Computed values

* CdSbTe₂Cl in C2/m: GGA-PBEsol volume of the unit cell (Z = 4) 605.1 Å³
* CaMg₂BN₃ in P6₃/mmc: HSE12 unit cell volume (Z = 2) 200.1 Å³
* Mo₂CrCN₂ in P6̄m2: r²SCAN+rVV10 volume of the unit cell (6 atoms) 56.73 Å³
* Co7RhNi2 in P3m1: SevenNet-l3i5 (machine-learned potential) cell volume 113.2 Å³, number of formula units Z 1, volume per atom 11.32 Å³
* Co₈MgSc₃ in R3m: r²SCAN unit cell volume (hexagonal axes, 36 atoms) 489.2 Å³
* calcium metavanadate (CaV₂O₆) in C2/m: r²SCAN cell volume V (Z = 2) 256.0 Å³
* half-Heusler TiRhSb in F-43m: PET-OMAD-S (machine-learned potential) cell volume 223.2 Å³, number of atoms in the cell 12
* CrAgCsCl₆ in C2: r²SCAN+U+rVV10 unit cell volume (18 atoms) 550.4 Å³